Computed values

Formula  Symmetry  Method  Remark  Result
Mg<sub>2</sub>CdZn<sub>2</sub>O<sub>5</sub>  I-4m2  HISS  -  elastic modulus C<sub>13</sub> 123.1 GPa; elastic modulus C<sub>33</sub> 162.9 GPa; elastic modulus C<sub>44</sub> 66.15 GPa; VRH Poisson's ratio 0.357; longitudinal wave speed c<sub>L</sub> in a polycrystal 6.267 km/s; v<sub>t</sub> (polycrystal) 2.951 km/s
PtNi<sub>3</sub>  I4/mmm  r2SCAN meta-GGA  -  elastic modulus C<sub>13</sub> 179.3 GPa; elastic modulus C<sub>33</sub> 322.2 GPa; elastic modulus C<sub>44</sub> 118.3 GPa; max. atomic spin moment m<sub>s</sub> 0.861 μB; VRH Poisson's ratio 0.317; longitudinal wave speed c<sub>L</sub> in a polycrystal 5.202 km/s
Mo<sub>7</sub>Co  R-3m  r2SCAN meta-GGA  not the ground state  elastic modulus C<sub>13</sub> 177.9 GPa; elastic modulus C<sub>33</sub> 410.9 GPa; elastic modulus C<sub>44</sub> 107.6 GPa; max. atomic spin moment m<sub>s</sub> 1.888 μB; VRH Poisson's ratio 0.311; longitudinal wave speed c<sub>L</sub> in a polycrystal 6.340 km/s
YBO<sub>3</sub>  R-3c  DFT (PBEsol)  -  elastic modulus C<sub>13</sub> 107.4 GPa; elastic modulus C<sub>33</sub> 160.7 GPa; elastic modulus C<sub>44</sub> 60.85 GPa; median energy of optical transitions 10.14 eV; VRH Poisson's ratio 0.327; longitudinal wave speed c<sub>L</sub> in a polycrystal 7.290 km/s